r²SCAN+rVV10 predicts that Fr2Tl3Br5 [C2/m] has an effective electron mass in the b direction of 0.63 m0, an electron mass 2° off the c-axis of 0.93 m0 and a m_e* at 2° from the (100) plane normal of 3.1 m0.
HSE06 hybrid DFT predicts that Y4C7 [P2_1/c] has a theoretical smallest direct band-gap energy E_g,dir of 0.67 eV, a bandgap calculated with spin–orbit coupling (SOC) of 0.31 eV and a theoretical smallest same-k valence-to-conduction gap with SOC of 0.67 eV.
r²SCAN+rVV10 gives GeSb2Se4 [R-3m] an electron band mass of 0.19 m0.
HSE06 hybrid DFT predicts that Ni5O6 [C2/m] has a theoretical smallest direct band-gap energy E_g,dir of 1.94 eV.
r2SCAN meta-GGA predicts that V3Cr2Ru [P4/mmm] has a Ru quadrupolar coupling constant C_Q (absolute value) of 23.3 MHz and a highest ν_NQR(Ru) of 6.99 MHz.
r²SCAN+rVV10 predicts that C20H8CoN6S8 [P-1] has a V_zz at the Co nucleus of 7.00 ×10²¹ V/m², an EFG asymmetry (Co) of 0.76, a Co quadrupolar coupling constant C_Q (absolute value) of 71.1 MHz and a highest ν_NQR(Co) of 14.3 MHz.
r2SCAN meta-GGA predicts that Sr3Zn4Sn4 [Immm] has a 3d orbital population per Zn atom (occupied states) of 10, an E_F-referenced center of mass of the occupied Zn 3d partial DOS of -7.76 eV, a 5s orbital population per Sn atom (occupied states) of 1.7, an E_F-referenced center of mass of the occupied Sn 5s partial DOS of -7.74 eV, a 5p orbital population per Sn atom (occupied states) of 4.0 and an E_F-referenced center of mass of the occupied Sn 5p partial DOS of -2.48 eV.
DFT (PBEsol) gives HfTiCrIr [I4/mmm] a magnetic moment per atom of 0.1 μ_B/atom.
r²SCAN+U predicts that MgCo2V2O8 [C2/m] has a K/G of 2.14, a longitudinal acoustic velocity of 7.10 km/s, a shear-wave speed c_s of 3.81 km/s, a mean acoustic wave velocity of 4.26 km/s, a θ_Debye of 570 K and an amorphous limit of the lattice thermal conductivity of 1.7 W m-1 K-1.
r2SCAN meta-GGA gives Ca3YRh8 [R3m] a formation energy per atom of -0.5 eV per atom.
r2SCAN meta-GGA gives YSc4Pt5 [P4/mmm] a formation energy per atom of -1.3 eV per atom.
r2SCAN meta-GGA gives Sr6MnN5 [P6_3/mcm] (remark: without LO-TO splitting) a maximum zone-center phonon frequency (no LO-TO splitting) of 702 cm^-1.
r2SCAN meta-GGA predicts that Mg2AuBi [P4/mmm] has a shear modulus μ of 11.9 GPa, a Young's modulus E of 33.6 GPa, a Poisson's ratio of 0.41, a mass per unit volume of 8.56 g/cm^3, a hydrostatic bulk modulus of 59.2 GPa and a Ranganathan–Ostoja-Starzewski anisotropy index of 2.2.
r2SCAN meta-GGA predicts that Nb6MnAs2 [P-62m] has a compression modulus of 182 GPa.
r2SCAN meta-GGA gives CaBi4O9 [P2/c] a shear modulus μ of 42 GPa and a Young's modulus E of 108 GPa.
r²SCAN + SOC gives free carriers (electrons) in Ta2Rh2InSb [I-42d] (remark: The undoped crystal's own electrons and holes change the coefficient by 10 μV/K or more up to 10¹⁸ per cm³ at 900 K, and the second set's often at heavier doping and lower temperature too. Those values hang on the gap, and on giving electrons and holes the same relaxation time. HSE06 gives these bands a gap of 1.21 eV) a maximum PF/τ at room temperature of 7.3 ×10¹⁰ W/(m K² s), a maximum PF/τ at 600 K of 18 ×10¹⁰ W/(m K² s) and a maximum PF/τ at 900 K of 27 ×10¹⁰ W/(m K² s).
r²SCAN+U gives Ag2CuFeO4 [P2/m] a magnetic moment per atom of 0.0 μ_B/atom.
r2SCAN meta-GGA predicts that a random substitutional alloy of CoNiMnSn [Fm-3m] has an average nearest-neighbor distance d(Co–Mn) of 2.59 Å, an average nearest-neighbor distance d(Co–Sn) of 2.60 Å, an average nearest-neighbor distance d(Ni–Mn) of 2.61 Å and an average nearest-neighbor distance d(Ni–Sn) of 2.60 Å.
r2SCAN meta-GGA gives a (0001) slab of Cs2BaSc9Hf6N18 [P-31m] a γ_surf of 1.9 J/m².
r2SCAN meta-GGA gives YNiZnGe2 [I-4m2] a formation energy per atom of -0.6 eV per atom.
r2SCAN meta-GGA predicts that Ca3Pd2Sn4 [C2/m] has a DOS at the Fermi level of 0.45 per eV per atom.
HSE06+D3(BJ) predicts that Al2C [P63/mmc] has a theoretical smallest valence-to-conduction band gap at the same k-point of 1.143 eV.
r2SCAN meta-GGA gives CaLaPdZn [F-43m] an interband contribution to ε_2 at 3 eV of 8.0 and an interband contribution to ε_2 at 5 eV of 11.
r²SCAN + SOC predicts that Y2ScIn3Te6 [C2/m] (remark: The undoped crystal's own electrons and holes change the coefficient by 10 μV/K or more up to 10¹⁹ per cm³ at 300 K, up to 10¹⁹ at 600 K and up to 10²⁰ at 900 K, and the second set's often at heavier doping and lower temperature too. Those values, of which some even have their sign reversed, hang on the overlap, and on giving electrons and holes the same relaxation time. r2SCAN can close a real gap. HSE06 gives these bands no gap) has an equilibrium electron-hole pair density of the undoped crystal at room temperature of 3.7e+19 cm^-3, an equilibrium electron-hole pair density of the undoped crystal at 600 K of 5.8e+19 cm^-3 and an equilibrium electron-hole pair density of the undoped crystal at 900 K of 8.6e+19 cm^-3.